Calculated properties

UCsF$_{6}$ (space group R$\bar{3}$) by HSE → cell volume (hexagonal axes) 497.6 Å³, number of formula units Z 3
PdNi$_{2}$Zr$_{5}$ (space group P$\bar{4}$m2) by r²SCAN → cell volume (Z = 1) 146.2 Å³
YAu3Zn2 (space group P63/mmc) by r²SCAN → cell volume (Z = 2) 222.2 Å³
ordered Si$_{0.75}$Ge$_{0.25}$O$_{2}$ (space group R$\bar{3}$) by PET-OMat-S (machine-learned potential) → cell volume (hexagonal axes) 284.2 Å³, number of atoms in the cell 36
Ni$_{2}$Y$_{3}$Lu$_{3}$ (space group Pmc2$_{1}$) by r²SCAN → cell volume 402.9 Å³, number of formula units Z 2
SbSeI (space group P3m1) by r²SCAN → cell volume 103.7 Å³, number of formula units Z 1
Sn$_{3}$C$_{2}$Ge (space group Imm2) by GGA-PBEsol → cell volume 233.0 Å³, number of formula units Z 2
ZnCdO$_{2}$ (space group P3m1) by GGA-PBE → cell volume 58.54 Å³, number of formula units Z 1, volume per atom 14.63 Å³
Ta3Al5 (space group Cmmm) by r²SCAN → cell volume (Z = 2) 258.9 Å³
Pd$_{2}$BiTe$_{2}$ (space group P6$_{3}$/mmc) by r2SCAN+rVV10 → cell volume (10 atoms) 238.1 Å³
ScSbSe (space group I4/mmm) by r²SCAN → cell volume 277.8 Å³, number of atoms in the cell 12
CePdGa6 (space group P4/mmm) by r²SCAN → cell volume (Z = 1) 149.8 Å³
TaKO$_{3}$ (space group R$\bar{3}$) by MACE-MPA-0 (machine-learned potential) → cell volume (hexagonal axes) 475.5 Å³, number of atoms in the cell 30
Bi$_{3}$TlSc$_{2}$ (space group P$\bar{6}$m2) by PET-OMat-S (machine-learned potential) → cell volume 187.7 Å³, number of atoms in the cell 6
AlNiSr$_{2}$ (space group R3m) by r2SCAN+rVV10 → cell volume (hexagonal axes, Z = 3) 385.3 Å³
baddeleyite (ZrO$_{2}$) by WC → cell volume 140.4 Å³, number of atoms in the cell 12, volume per atom 11.70 Å³
zinc-blende CdSe (space group F$\bar{4}$3m) by GGA-PBEsol → cell volume 225.9 Å³, number of atoms in the cell 8
SrPdAs (space group I41md) by mBEEF → cell volume 280.8 Å³, number of formula units Z 4, volume per atom 23.40 Å³
TaSr$_{6}$O$_{8}$ (space group Fm$\bar{3}$m) by r²SCAN → cell volume 1061 Å³, number of atoms in the cell 60, volume per atom 17.68 Å³
ZrNb$_{2}$C$_{3}$ (space group P$\bar{3}$m1) by optB88-vdW → cell volume 71.11 Å³, number of atoms in the cell 6
Al$_{16}$Os$_{7}$Sc$_{6}$ (space group Fm$\bar{3}$m) by r²SCAN → cell volume 1879 Å³, number of formula units Z 4
CaBi2SiO6 (space group P-1) by r²SCAN → cell volume 288.8 Å³, number of formula units Z 2
GaIrMn (space group P6$_{3}$/mmc) by r²SCAN → cell volume (6 atoms) 86.34 Å³
IrCoGeSi$_{3}$ (space group Cm) by HSE → cell volume 170.8 Å³, number of atoms in the cell 12
V$_{3}$ZrO$_{8}$ (space group Pc) by r2SCAN+U → cell volume 244.1 Å³, number of atoms in the cell 24
AuRb$_{2}$H$_{5}$ (space group I4mm) by SevenNet-0+D3(BJ) (machine-learned potential) (remark: doubtful: it relaxed to a cell whose proportions differ from the given one's by over 8%) → cell volume (Z = 2) 300.1 Å³
Al$_{3}$Au$_{5}$ (space group P4/mmm) by r²SCAN → cell volume (8 atoms) 131.4 Å³
Ga$_{2}$AgZr (space group P4/mmm) by optB86b-vdW → cell volume (4 atoms) 69.78 Å³, volume per atom 17.44 Å³
Lu$_{4}$PAsBiSb (space group P2/m) by SOGGA → cell volume 192.3 Å³, number of formula units Z 1
Mn$_{2}$V (space group I4/mmm) by PET-OMat-S (machine-learned potential) → cell volume 69.32 Å³, number of atoms in the cell 6
La$_{2}$Sr (space group I4/mmm) by r²SCAN → cell volume 255.2 Å³, number of formula units Z 2
Ag2PtCl2F4 (space group C2/m) by r²SCAN → cell volume (18 atoms) 287.3 Å³